[PBE+D3(BJ)] Sn2S3Se (space group Pm): conventional cell volume = 139.2 Å³, number of formula units Z = 1
[r2SCAN meta-GGA] O₁₂Si₃W₂ (space group #60): unit-cell volume (68 atoms) = 939.8 Å³
[r2SCAN meta-GGA] Ti5N6 (space group Cmc21): unit cell volume (Z = 4) = 451.0 Å³
[r2SCAN meta-GGA] intermetallic TiCr₅ (space group #12): cell volume V (12 atoms) = 144.1 Å³, volume per atom = 12.01 Å³
[DFT (PBEsol)] AsNbSi (space group #129): cell volume V = 95.10 Å³, number of formula units Z = 2
[r²SCAN+rVV10] KLiCdSe₂ (potassium lithium cadmium selenide) (space group #12): unit cell volume (Z = 4) = 550.4 Å³, volume per atom = 27.52 Å³
[r2SCAN meta-GGA] O₇P₂Te (space group #1): conventional cell volume (10 atoms) = 133.5 Å³, volume per atom = 13.35 Å³
[PET-MAD-S 1.6+D3(BJ) (machine-learned potential)] zinc telluride: unit cell volume (8 atoms) = 223.8 Å³
[r2SCAN meta-GGA] intermetallic PtAg (space group #221): unit cell volume = 32.46 Å³, number of atoms in the cell = 2
[GFN1-xTB (tight binding)] Ge₅Si₃ (space group #156): unit-cell volume = 187.5 Å³, number of atoms in the cell = 8, volume per atom = 23.44 Å³
[DFT-LDA] body-centered cubic elemental tin: unit cell volume (2 atoms) = 50.63 Å³
[r2SCAN meta-GGA] TlCrF₃ (thallium chromium fluoride) (space group #140): volume of the conventional unit cell (Z = 4) = 306.6 Å³
[GFN1-xTB (tight binding)] GeSi₃ (space group #156): unit cell volume = 90.22 Å³, number of formula units Z = 1
[DFT (PBEsol)] Pt₂RbSSe₂ (space group #12): unit-cell volume = 612.9 Å³, number of atoms in the cell = 24
[r2SCAN meta-GGA] intermetallic IrNi₃Cu₄ (space group #35): unit cell volume (16 atoms) = 184.8 Å³
[PET-MAD-S 1.6 (machine-learned potential)] strontium nitride chloride (space group #166): unit cell volume (hexagonal axes, 12 atoms) = 278.4 Å³
[GFN1-xTB (tight binding)] RuNi3Si8 (space group Cmmm): volume of the conventional unit cell = 364.8 Å³, number of atoms in the cell = 24
[optB86b-vdW] intermetallic WRh₃ (space group #194): unit cell volume = 112.8 Å³, number of atoms in the cell = 8
[r2SCAN meta-GGA] BaCdO2 (space group Pnma): unit cell volume = 270.7 Å³, number of atoms in the cell = 16
[PET-OMat-S (machine-learned potential)] TiTaSi₄ (titanium tantalum silicide) (space group #38): cell volume V = 176.2 Å³, number of formula units Z = 2
[PET-OMAD-S (machine-learned potential)] HfGeSi2O8 (space group Pmmm): volume of the conventional unit cell (Z = 1) = 114.1 Å³, volume per atom = 9.506 Å³
[SevenNet-0 (machine-learned potential)] Ba3ZnO (space group Pm-3m): unit cell volume = 168.8 Å³, number of atoms in the cell = 5
[r2SCAN meta-GGA] Ti₃Si (titanium silicide) (space group #59): cell volume V = 123.7 Å³, number of atoms in the cell = 8, volume per atom = 15.46 Å³
[SevenNet-l3i5+D3(BJ) (machine-learned potential)] Cd₃Se₂Te (space group #36): unit cell volume = 735.3 Å³, number of atoms in the cell = 24, volume per atom = 30.64 Å³